Calculated properties

| Crystal | Symmetry | Method | Result |
|---|---|---|---|
| Li₂MoF₆ (lithium hexafluoromolybdate(IV)) | P312 | DFT (PBEsol) | unit cell volume (9 atoms) 100.5 Å³; volume per atom 11.17 Å³ |
| Sc₂Ag₂CrW₃O₁₆ | P4̄m2 | hybrid DFT (HSE06) | unit cell volume (Z = 1) 325.7 Å³ |